| Formula | Space group | Case | Functional | Remark | Result |
|---|---|---|---|---|---|
| a-Ta0.7Mg0.3O2.05/GaN interface | - | - | r2SCAN meta-GGA | a learned potential made the glass | mass density of the insulator 6.276 g cm⁻³; high-frequency dielectric constant of the insulator 3.546 |
| triclinic BiGeF5 | P1 | - | r2SCAN meta-GGA | signs depend on the cell's orientation | ionic part of the EO coefficient r62 -6.76 pm/V; ionic part of the EO coefficient r33 4.00 pm/V; ionic part of the EO coefficient r21 -4.44 pm/V; ionic part of the EO coefficient r53 -3.49 pm/V; ionic part of the EO coefficient r11 -4.14 pm/V; ionic part of the EO coefficient r31 -1.84 pm/V |
| hexagonal SrZn5 | P6/mmm | (0001)-oriented surface, SrZn2-terminated, with 3 Zn beneath | r2SCAN meta-GGA | - | workfunction 3.35 eV |
| CuAuIn2Te4 | I-4 | at 300 K | r2SCAN+rVV10 | - | cutoff frequency for 50% of the phonon heat transport in 100 nm grains 39 1/cm; cutoff frequency for 90% of the phonon heat transport in 100 nm grains 71 1/cm |
| clinocervantite (SbO2) | - | - | r2SCAN meta-GGA | - | averaged LO-phonon energy E_LO 61 meV |
| hexagonal Hf3Zr3GaSb2 | P-62m | (10-10)-oriented surface, 6.5 Å film | r2SCAN meta-GGA | - | mean nearest-neighbour distance 2.796 Å; separation of the film's two opposite outermost atomic planes 4.586 Å; minimum nearest-neighbour distance 2.668 Å |
| MgRhPtGa | F-43m | - | r2SCAN meta-GGA | - | interband contribution to ε_2 at 0.5 eV 34; interband contribution to ε_2 at 0.75 eV 28; interband contribution to ε_2 at 1 eV 22; interband contribution to ε_2 at 1.25 eV 20; interband contribution to ε_2 at 1.5 eV 18; interband contribution to ε_2 at 2 eV 15 |
| orthorhombic CH4O2N2 | P212121 | - | r2SCAN+rVV10 | - | K/μ 2.85; longitudinal speed of sound 5.21 km s⁻¹; speed of sound (transverse waves) 2.55 km s⁻¹; average acoustic velocity 2.86 km s⁻¹; T_Debye 427 K; glass limit of κ_lat 1.4 W/mK |
| amorphous B60H28Si12 at 1.875 g/cm³ | - | - | r2SCAN with HSE06's shift | a learned potential made the glass; this method failed a lab check: refractive index | RI at 633 nm 2.799 |
| monoclinic NaCaSiO3(OH) | P21 | antisite Na on the Ca sublattice | r2SCAN with HSE06 band edges | further charges may be stable | 0–0 transition energy for electron capture starting from charge state 0 4.49 eV; relaxation energy for electron capture in charge state 0 1.54 eV; average vibrational quantum for electron capture by a centre of charge 0 114 meV; HR factor S, lower limit (e⁻ capture, charge state 0) 13.5; classical barrier for electron capture by multiphonon emission at a center of charge 0 1.42 eV; PL peak position for radiative electron capture by the 0 charge state 2.95 eV |
| melt-quenched amorphous Si-Ca-B-O-N (cation ratio Si:Ca:B = 68:20:12, N/(N+O) = 0.08) | - | - | r2SCAN+rVV10 | a learned potential made the glass | high-frequency dielectric constant ε_∞ 2.47; total static dielectric constant 5.74 |
| monoclinic PbMo3(BO3)4 | C2 | - | r2SCAN+U | - | principal EFG component V_zz at the Pb site -13.9 ×10²¹ V/m²; electric field gradient asymmetry η at the lead nucleus 1 |